Simulation summary

With r2SCAN, we obtain for the Mn-Ga compound Mn2Ga3 (space group P4/m) a unit-cell volume (Z = 2) of 144.6 Å³. With r2SCAN, we obtain for the Mn-Fe-Rh-Sn compound Mn2FeRh4Sn (space group Pmmn) a unit-cell volume (Z = 2) of 232.3 Å³. With r2SCAN, we obtain for ZrTaN (zirconium tantalum nitride) (space group P3m1) a unit-cell volume of 43.98 Å³ and a number of atoms in the cell of 3. Calculations on La3LuGe3 (space group R3c) with r2SCAN yield a unit-cell volume (hexagonal axes, 42 atoms) of 1167 Å³. Calculations on stannous oxide (SnO) (space group Pmn21) with PBE+D3 (remark: doubtful: it relaxed to a cell whose proportions differ from the given one's by over 8%) yield a unit-cell volume of 80.01 Å³, a number of formula units Z of 2 and a volume per atom of 20.00 Å³. Calculations on BaC2 (space group C2/c) with LDA yield a unit-cell volume of 263.1 Å³ and a number of formula units Z of 4. Calculations on NaCl-type dysprosium arsenide with HSE06 yield a unit-cell volume (8 atoms) of 195.4 Å³. Calculations on D022 VPd3 (space group I4/mmm) with vdW-DF2 yield a unit-cell volume of 128.2 Å³ and a number of formula units Z of 2. Calculations on SrC2N2S2 (space group C2/c) with PBEsol yield a unit-cell volume (28 atoms) of 520.0 Å³. Calculations on the Nb-Ni-Co compound NbNi4Co (space group F-43m) with r2SCAN yield a unit-cell volume (Z = 4) of 282.3 Å³. With PBEsol, we obtain for the Ti-Cu-Cd compound TiCu4Cd (space group F-43m) a unit-cell volume (24 atoms) of 319.7 Å³. Calculations on Hf2VN3 (hafnium vanadium nitride) (space group Immm) with BEEF-vdW yield a unit-cell volume of 132.6 Å³, a number of formula units Z of 2 and a volume per atom of 11.05 Å³. Calculations on La2PtSi3 (lanthanum platinum silicide) (space group Fmmm) with r2SCAN yield a unit-cell volume of 1058 Å³ and a number of formula units Z of 8. Calculations on A15 Mo3Pt (space group Pm-3n) with SG4 yield a unit-cell volume of 121.8 Å³ and a number of atoms in the cell of 8. Calculations on K2MoTeF5 (space group P-1) with r2SCAN+U yield a unit-cell volume of 369.5 Å³ and a number of formula units Z of 2. Calculations on calcium zirconium oxide (CaZrO3) (space group R3c) with r2SCAN yield a unit-cell volume (hexagonal axes, 30 atoms) of 397.5 Å³ and a volume per atom of 13.25 Å³. With PBEsol, we obtain for Ba3SnTe4 (barium tin telluride) (space group Pmm2) a unit-cell volume (8 atoms) of 319.3 Å³. Calculations on the Pd-Cu-Au compound PdCu3Au (space group Cm) with PET-OMAD-S (machine-learned potential) yield a unit-cell volume of 131.9 Å³ and a number of formula units Z of 2. Calculations on Sn3Ge3Si4 (space group Imm2) with GFN1-xTB (tight binding) yield a unit-cell volume of 511.5 Å³ and a number of formula units Z of 2. With PBEsol, we obtain for Ga2AlAs3 (gallium aluminum arsenide) (space group Cmc21) a unit-cell volume of 546.7 Å³, a number of atoms in the cell of 24 and a volume per atom of 22.78 Å³. Calculations on Pb2Sn2MgCdSe6 (space group C2) with PBEsol yield a unit-cell volume of 610.8 Å³, a number of formula units Z of 2 and a volume per atom of 25.45 Å³. With r2SCAN+rVV10, we obtain for HfTiTe (hafnium titanium telluride) (space group C2/m) a unit-cell volume (24 atoms) of 535.0 Å³ and a volume per atom of 22.29 Å³. With LDA, we obtain for carbon diselenide (CSe2) (space group P-3m1) a unit-cell volume (Z = 1) of 47.12 Å³ and a volume per atom of 15.71 Å³. Calculations on wurtzite InP (space group P63mc) with PBEsol yield a unit-cell volume of 101.2 Å³ and a number of formula units Z of 2.